First-principles data

Cr2Se3 (R-3c) by PET-OMat-S (machine-learned potential) -> lowest optical phonon at the zone centre (negative if imaginary) 100.8 cm⁻¹
LaCuTe2(11-1) (P21/c, monoclinic) by r²SCAN+rVV10 -> surface ionization energy 4.87 eV
ScHfPd3 (C2/m) by DFT (r2SCAN) -> mean interband ε2 from 800 to 2500 nm 29
Si0.9Al0.1O1.95/gallium antimonide insulator-semiconductor interface by DFT (r2SCAN) (remark: a learned potential made the glass; this method failed its lab check) -> insulator density 2.259 g/cm³, insulator's optical permittivity 2.162
LiYAuAl (F-43m, cubic) by DFT (r2SCAN) -> electron effective mass 0.53 electron masses
hexagonal Mn3Sn (P63/mmc, hexagonal) by DFT (r2SCAN) -> plasma frequency 1.87 eV, rms Fermi velocity 1.70 ×10⁵ m/s, resistivity times mean free path 26.4 ×10⁻¹⁶ Ω m², lowest plasma frequency 1.87 eV, highest plasma frequency 1.88 eV, resistivity times mean free path along best axis 24.8 ×10⁻¹⁶ Ω m²
WOBr4 (I4), at 600 K by r²SCAN+rVV10 -> median speed (heat carriers along the worst direction) 1.0 km/s, median lifetime (heat carriers along the worst direction) 4.2 ps
Ti2TaGe2 (P4/mbm, tetragonal) by DFT (r2SCAN) -> field gradient Vzz (Ti) -2.00 ×10²¹ V/m², field gradient's asymmetry (Ti) 0.20, quadrupole coupling size (Ti) 11.9 MHz, highest NQR line (Ti) 2.55 MHz, field gradient Vzz (Ta) -2.70 ×10²¹ V/m², field gradient's asymmetry (Ta) 0.00
Ca5Ag (C2/m, monoclinic) by DFT (r2SCAN) -> cohesive energy 2.28 eV/atom, density 2.30 g/cm³
CsNaTe (P4/nmm, tetragonal), Sr atom occupying a Cs lattice site (SrCs), under the most favorable growth conditions for the defect by r²SCAN+rVV10 with HSE06 band edges -> formation energy with Fermi level in mid gap 0.07 eV
ZrTa3Co2 (Fmm2, orthorhombic) by DFT (r2SCAN) (remark: metallic, and in good metals electrons carry most of the heat) -> bulk over shear modulus 3.50, longitudinal sound speed 4.64 km/s, transverse sound speed 2.11 km/s, mean sound speed 2.38 km/s, Debye temperature 282 K, minimum lattice thermal conductivity 0.78 W/(m K)
Ca2Cu3InGa4 (P-4m2, tetragonal) by DFT (r2SCAN) (remark: metallic, and in good metals electrons carry most of the heat) -> bulk over shear modulus 2.24, longitudinal sound speed 4.46 km/s, transverse sound speed 2.36 km/s, mean sound speed 2.64 km/s, Debye temperature 296 K, minimum lattice thermal conductivity 0.73 W/(m K)
Ag6Au5In (Immm, orthorhombic) by DFT (r2SCAN) -> interband ε2 (0.5 eV) 80, interband ε2 (0.75 eV) 26, interband ε2 (1 eV) 13, interband ε2 (1.25 eV) 10, interband ε2 (1.5 eV) 6.6, interband ε2 (2 eV) 4.5
Rb3Al2(PO4)3 (Cmc21) by DFT (r2SCAN) -> static dielectric constant 5.5
CsRbBeBr4 (P21/m, monoclinic) by r²SCAN+rVV10 -> energy above hull 0.0 meV/atom, cohesive energy 3.36 eV/atom, density 3.93 g/cm³
Ba2CuAl (Amm2, orthorhombic) by DFT (r2SCAN) -> width of hyperbolic range 0.00 eV, mean interband ε2 from 800 to 2500 nm 22